When Ba2AgSb3 [No. 69] is calculated with r2SCAN+rVV10, the mean Bader charge on barium atoms is 1.32 e, the mean Bader charge on silver atoms is -0.42 e and the mean Bader charge on antimony atoms is -0.74 e.

We ran r²SCAN on LaSF [P4/nmm] and found that its rms vibrational amplitude of lanthanum along a single axis at T = 0 K is 0.034 angstrom, its rms vibrational amplitude of sulfur along a single axis at T = 0 K is 0.051 angstrom and its rms vibrational amplitude of fluorine along a single axis at T = 0 K is 0.062 angstrom.

When AgC2N3 [No. 152] is calculated with r2SCAN+rVV10 shifted to the HSE06 gap, the energy at which direct absorption first reaches 1 per micrometre is 4.52 eV, the theoretical onset energy in excess of the band gap E_g is 0.15 eV, the energy at which direct absorption first reaches 10 per micrometre is 4.71 eV, the coefficient of direct absorption for 589 nm light is 0.00 per μm and the ideal solar cell efficiency for a 0.5 μm thick absorber with direct absorption only is 0.0 %.

We ran AFQMC on cohesion (against r2SCAN+rVV10) on NaLi5S3 [No. 44] and found that its AFQMC correction to the cohesive energy is 0.02 eV/atom.

When hcp Ar is calculated with HSE06+D3, the theoretical minimum direct energy gap is 10.20 eV. Experiment gives Ar (fcc, Fm-3m) a band gap of 14.2 eV.

We ran r²SCAN on GdInF6 [Fm-3m] and found that its opposite-spin valence band edge below the VBM is 0.63 eV and its spin splitting between the conduction band edges is 0.12 eV.

We ran r2SCAN, for the best-conducting or the mean polarisation on Y8CN3 [R-3m] (remark: above a zero of ε1 at 0.95 eV that is too damped to count) and found that its E_pl of the lowest plasmon mode (best-conducting or average polarization) is 12.74 eV.

We ran r2SCAN+rVV10 on Rb2HoTmSe4 [P2/m] and found that its energy separation between the two highest valence bands is 0.00 eV.

We ran r2SCAN shifted to the HSE06 gap on K4CdO3 [No. 9] and found that its n(589 nm) at 3° from c is 1.77, its index of refraction along b at a wavelength of 589 nm is 1.84 and its refractive index at 589 nm nearly parallel to a* is 1.92.

We ran r2SCAN shifted to the HSE06 gap on Li2O2 [P-6m2] and found that its n(E ⊥ c) at 589 nm is 1.52 and its refractive index n_c at 589 nm is 1.90.

We ran r2SCAN+D3(BJ) on BSeS [P-1] and found that its cell length a is 4.125 angstrom, its b-axis lattice constant is 5.692 angstrom and its cell parameter along the c axis is 6.270 angstrom.

When LaMg14Al [No. 38] is calculated with r²SCAN, the minimum Mg–Al interatomic distance is 3.00 angstrom, the first-neighbor distance r(Mg–Mg) is 3.09 angstrom and the minimum La–Al interatomic distance is 3.20 angstrom.

When V3FeRu4 [No. 166] is calculated with r²SCAN, the volume per atom is 13 A^3/atom.

We ran r²SCAN on CsAsF4 [No. 4] and found that its ΔE_f is -2.6 eV/atom.

We ran HSE06 on MnBr3 [No. 2] and found that its theoretical direct band gap is 1.48 eV.

We ran r2SCAN+rVV10 shifted to the HSE06 gap on RaLa2ZnS5 [No. 140] and found that its refractive index in the long-wavelength limit is 2.48, its high-frequency relative permittivity is 6.15, its optical constant n at 589 nm is 2.62, its long-wavelength Δn is 0.031, its optical anisotropy Δn (589 nm) is 0.046 and its energy at which direct absorption first reaches 1 per micrometre is 3.19 eV.